{"compound": "rutile MnO2", "method": "PBE+D3(BJ)", "remark": "not the ground state", "unit cell volume (Z = 2) [Å³]": 56.49, "volume per atom [Å³]": 9.414}
{"compound": "Cu3PTe4", "space_group": "I-42m", "method": "PET-OMat-S (machine-learned potential)", "unit cell volume [Å³]": 418.3, "number of formula units Z": 2}
{"compound": "ZrO2", "space_group": "P42/nmc", "method": "rigid-ion Morse (force field)", "remark": "doubtful", "unit cell volume (Z = 2) [Å³]": 66.04}
{"compound": "Sr-In-Sn compound Sr2In3Sn", "space_group": "Cm", "method": "HSE06", "unit cell volume [Å³]": 364.6, "number of atoms in the cell": 12}